| Formula | Symmetry | Case | Functional | Remark | Result | lab value |
|---|---|---|---|---|---|---|
| Na2Li2ZrS3O | Cm | - | HSE06 | - | average volume per atom 17.8 Å3/atom | - |
| BaPd3Te2 | C2/m | - | r2SCAN | - | intensity reflection coefficient at 450 nm 34 %; intensity reflection coefficient at 550 nm 34 %; intensity reflection coefficient at 633 nm 27 %; intensity reflection coefficient at 650 nm 26 % | - |
| diamond cubic Si | - | Ge_Si-P_Si | HSE06 | - | pair binding energy (> 0 is attractive) for (Ge_Si-P_Si) (q = +1) from Ge_Si (q = 0) + P_Si (q = +1) 0.00 eV | - |
| monoclinic AgAlSTe | Cc | absolute temperature 300 K | r2SCAN+rVV10 | - | force from third-order IFCs as % of that from second-order IFCs at classical thermal displacements 21; percentage contribution of four-phonon processes to the scattering of heat-carrying phonons 22; 100 × κC/(κP + κC) 8 | - |
| orthorhombic AuLu₂Mg₃Pd₂Y | Amm2 | - | PET-OMat-S (machine-learned potential) | - | bulk modulus B0 71 GPa | - |
| orthorhombic FeSi₂Ta | Pbam | - | r2SCAN | - | E_f -0.43 eV per atom | - |
| orthorhombic CuGe₂P₃ | Imm2 | - | r2SCAN | - | ΘD (elastic) 449.4 K | CuGe2P3 (phase not stated): Debye temperature = 429 K (from elastic constants) |
| tetragonal AgCuGaInTe₄ | I-4 | - | r2SCAN + SOC | The undoped crystal's own electrons and holes change the coefficient by 10 μV/K or more up to 10¹⁸ per cm³ at 600 K and up to 10¹⁹ at 900 K, and the second set's often at heavier doping and lower temperature too. Those values, of which some even have their sign reversed, hang on the gap, and on giving electrons and holes the same relaxation time. r2SCAN usually makes a gap too narrow. HSE06 gives these bands a gap of 0.90 eV | intrinsic Seebeck coefficient along the a axis at 300 K -548 μV/K; intrinsic Seebeck coefficient along the a axis at 600 K -264 μV/K; intrinsic Seebeck coefficient along the a axis at 900 K -181 μV/K; Seebeck tensor component Scc at 300 K without doping -501 μV/K; Seebeck tensor component Scc at 600 K without doping -251 μV/K; Seebeck tensor component Scc at 900 K without doping -149 μV/K | - |
| tetragonal Co₂NiTi₅Zr₂ | P4/mbm | - | r2SCAN | - | average Bader volume per Zr atom 18.8 Å3; average Bader volume per Ti atom 12.5 Å3; average Bader volume per Co atom 20.0 Å3; average Bader volume per Ni atom 21.1 Å3 | - |
| monoclinic GaLi₂Mg₂O₆Tl | C2 | - | HSE06 | - | calculated band-gap energy 3.13 eV | - |
| tetragonal FePt₁₂Zn₃ | P4/mmm | - | r2SCAN | - | density of states at the Fermi level with spin-orbit coupling 0.80 per eV per atom; atomisation energy per atom including spin-orbit effects 4.75 eV per atom | - |
| monoclinic C₆H₈Cl₂N₄S₂ | P2₁/c | - | r2SCAN+rVV10 | - | modulus of the chlorine nuclear quadrupole coupling e²Qq/h 4.36 MHz; highest ν_NQR(Cl) 2.26 MHz | - |